First-principles data

formula, space group, functional, remark, result
monoclinic MgScAlO4, "P21/m, No. 11", DFT (r2SCAN), -, cell volume V 151.1 Å³; number of formula units Z 2
rhombohedral SmOF, -, DFT (r2SCAN), -, "conventional cell volume (hexagonal axes, Z = 6) 255.4 Å³; volume per atom 14.19 Å³"
Y2Co2Ni15, P63/mmc, DFT (r2SCAN), -, unit-cell volume 467.0 Å³; number of atoms in the cell 38; volume per atom 12.29 Å³
hexagonal Tc3Os, "P63/mmc, No. 194", DFT (r2SCAN), -, unit cell volume 113.1 Å³; number of formula units Z 2
trigonal Sr3Nb6O11, "P-3m1, No. 164", r2SCAN+rVV10, -, conventional cell volume 278.2 Å³; number of atoms in the cell 20
Ra2AcIrO6, R-3, DFT (r2SCAN), -, volume of the conventional unit cell (hexagonal axes) 506.1 Å³; number of atoms in the cell 30
tetragonal InZrN, "P4/nmm, No. 129", DFT (r2SCAN), -, unit-cell volume 1315 Å³; number of atoms in the cell 78; volume per atom 16.86 Å³
monoclinic PdTa2S5Se, "Cm, No. 8", DFT (LDA), -, unit cell volume 332.6 Å³; number of formula units Z 2
BaNd2Ti3O10, P21/m, BLYP, -, unit cell volume 885.8 Å³; number of formula units Z 4; volume per atom 13.84 Å³
monoclinic La8Co2Pd3, "C2/m, No. 12", DFT (r2SCAN), -, unit cell volume 797.9 Å³; number of formula units Z 2
tetragonal HfTi3As2, "I4mm, No. 107", DFT (r2SCAN), -, unit-cell volume 199.4 Å³; number of formula units Z 2; volume per atom 16.62 Å³
hexagonal BiSeCl, "P63mc, No. 186", vdW-DF-cx, -, conventional cell volume (6 atoms) 176.7 Å³
hexagonal ordered In0.5Ga0.5Se, "P63mc, No. 186", DFT (LDA), -, unit cell volume 204.5 Å³; number of atoms in the cell 8; volume per atom 25.57 Å³
tetragonal Rb3PdF5, "P4/mbm, No. 127", DFT (r2SCAN), -, unit-cell volume (18 atoms) 352.1 Å³
pyrite-type CdS2, -, DFT (PBEsol), -, cell volume (Z = 4) 245.0 Å³
B-Ta2O5, "C2/c, No. 15", DFT (r2SCAN), -, volume of the unit cell (Z = 4) 336.8 Å³; volume per atom 12.03 Å³
monoclinic SrSiH6, "C2/c, No. 15", DFT (r2SCAN), -, unit-cell volume (32 atoms) 310.7 Å³
monoclinic In2Ga2Te5S, "Cm, No. 8", r2SCAN+D3(BJ), -, unit-cell volume 613.1 Å³; number of formula units Z 2
Ru2Rh2Co3, R3m, PET-OMat-S (machine-learned potential), -, "cell volume V (hexagonal axes, Z = 3) 270.0 Å³; volume per atom 12.86 Å³"
monoclinic Sr2Zn3Si, "Cm, No. 8", DFT (r2SCAN), -, volume of the unit cell (Z = 2) 274.4 Å³
rhombohedral HfV2NiSi2, "R-3m, No. 166", SevenNet-l3i5 (machine-learned potential), doubtful: it relaxed to a cell whose proportions differ from the given one's by over 8%, conventional cell volume (hexagonal axes) 288.0 Å³; number of formula units Z 3
trigonal TiMoCN, "P3m1, No. 156", DFT (PBE), -, cell volume 82.45 Å³; number of atoms in the cell 8
monoclinic Cu2As2O7, "C2/m, No. 12", DFT (PBEsol), -, cell volume V (Z = 2) 273.9 Å³
orthorhombic Sr6Zn2Bi, "Immm, No. 71", DFT (r2SCAN), -, volume of the conventional unit cell (36 atoms) 1391 Å³